## Zn15Sn8GeSi8As32 (P-4, #81)
r²SCANh results
unit cell volume: 1503 Å³
number of atoms in the cell: 64

## Sc4Ag2ZnGa (R-3m, #166)
DFT-r2SCAN results
unit cell volume (hexagonal axes): 464.8 Å³
number of formula units Z: 3

## Pb2BiTaO6 (Amm2, #38)
DFT-PBEsol results
cell volume (20 atoms): 332.9 Å³
volume per atom: 16.64 Å³

## SnTi2O6 (C222, #21)
rigid-ion Morse (force field) results
volume of the unit cell (Z = 2): 372.7 Å³

## ScGaO3 (R3c)
PET-OMAD-S (machine-learned potential) results
unit cell volume (hexagonal axes, 30 atoms): 317.8 Å³

## Ba2Ca2ZnCdS6 (Amm2, #38)
mBEEF results
unit cell volume (24 atoms): 630.2 Å³
volume per atom: 26.26 Å³

## AgCuF6 (R-3)
SevenNet-0 (machine-learned potential) results
cell volume V (hexagonal axes, 24 atoms): 354.4 Å³

## CuIn6Bi (P4/mmm, #123)
GAM results
conventional cell volume: 208.9 Å³
number of formula units Z: 1
volume per atom: 26.11 Å³

## Sc3V2Mn4N3 (I4/mmm, #139)
DFT-r2SCAN results
unit cell volume (24 atoms): 311.0 Å³
volume per atom: 12.96 Å³

## Ba3In2As3P (C2, #5)
r²SCAN+D4 results
volume of the conventional unit cell: 1141 Å³
number of formula units Z: 4

## CdZnSn2Sb4 (Ama2, #40)
DFT-r2SCAN results
cell volume (32 atoms): 1068 Å³

## BaLaZn2Si2 (C2/m, #12)
DFT-r2SCAN results
volume of the conventional unit cell (Z = 2): 295.4 Å³